First-principles data

Formula; Symmetry; Method; Remark; Result
Ge2 S3 Se3 Sn1; P3m1, no. 156; r2SCAN+rVV10; -; volume of the conventional unit cell (9 atoms) 202.4 Å³
C2 V2 Zr1; Immm, no. 71; DFT-PBEsol; -; "cell volume 120.5 Å³; number of formula units Z 2"
Al1 Ga1 Ge1 O5; Cmc2_1, no. 36; DFT-PBEsol; -; "unit cell volume 332.5 Å³; number of atoms in the cell 32"
Sb1 Sc1 Ti1; P4/nmm, no. 129; r2SCAN+rVV10; -; volume of the unit cell (Z = 2) 124.6 Å³
S3 Se1 Te4 Zn8; I-4m2, no. 119; Stillinger-Weber (force field); -; unit cell volume (32 atoms) 786.1 Å³
Al1 Ir1 Ni1 Pt1; R3m, no. 160; SevenNet-l3i5 (machine-learned potential); -; unit cell volume (hexagonal axes, Z = 6) 335.0 Å³
Ag1 Hf1 Rb1 Te3; P2_1/m, no. 11; DFT-r2SCAN; -; "conventional cell volume (Z = 2) 395.8 Å³; volume per atom 32.98 Å³"
cubic perovskite SrNbO3; Pm-3m; optB88-vdW; -; "unit-cell volume 67.38 Å³; number of atoms in the cell 5"
BaCuIn5; P4/mmm; DFT-PBEsol; -; "volume of the conventional unit cell 177.9 Å³; number of atoms in the cell 7; volume per atom 25.41 Å³"
AsF5; I4/m; rev-vdW-DF2; doubtful; volume of the conventional unit cell (Z = 2) 160.9 Å³
Cs2 I6 W1; Fm-3m, no. 225; DFT-r2SCAN; -; "cell volume V 1541 Å³; number of atoms in the cell 36"
C2 Ta1 Zr1; Pmm2, no. 25; MACE-MPA-0 (machine-learned potential); -; unit-cell volume (4 atoms) 50.15 Å³
Cd1 Co4 O8 V1; Cm, no. 8; r2SCAN+U; -; "unit cell volume 288.7 Å³; number of atoms in the cell 28"
Nb3Au; Pm-3n; DFT-r2SCAN; -; "unit cell volume 141.8 Å³; number of atoms in the cell 8; volume per atom 17.72 Å³"
Al1 In1 Zr4; P-6m2, no. 187; DFT-PBEsol; -; "unit cell volume 124.9 Å³; number of formula units Z 1"
HfTi2V2N5; R-3m; GFN1-xTB (tight binding); doubtful: it relaxed to a cell whose proportions differ from the given one's by over 8%; "unit-cell volume (hexagonal axes) 258.4 Å³; number of formula units Z 3"
Al2 Ga1 Sb3; Cmcm, no. 63; PET-OMat-S (machine-learned potential); -; "unit-cell volume 695.5 Å³; number of atoms in the cell 24; volume per atom 28.98 Å³"
W2Ta2Si7Ge; I4mm; DFT-HSE06; -; "unit-cell volume 337.8 Å³; number of formula units Z 2; volume per atom 14.08 Å³"
C12 Fe8 La21 Sb7; Fm-3m, no. 225; DFT-r2SCAN; -; "cell volume 4508 Å³; number of formula units Z 4"
O3-NaScO2; R-3m; PET-OMAD-S (machine-learned potential); -; cell volume V (hexagonal axes, Z = 3) 139.3 Å³
S5 Se1 Sn1 Zr2; P3m1, no. 156; r2SCAN+D3(BJ); -; unit cell volume (Z = 1) 209.2 Å³
Ir7 Mo1; Fm-3m, no. 225; DFT-HSE06; -; "unit cell volume 450.7 Å³; number of atoms in the cell 32"
BaSrSe2O8; P-3m1; DFT-HSE06; -; "volume of the unit cell 225.8 Å³; number of formula units Z 1"
Ge1 O7 Zr3; C2/c, no. 15; r2SCANh; -; unit cell volume (Z = 8) 1111 Å³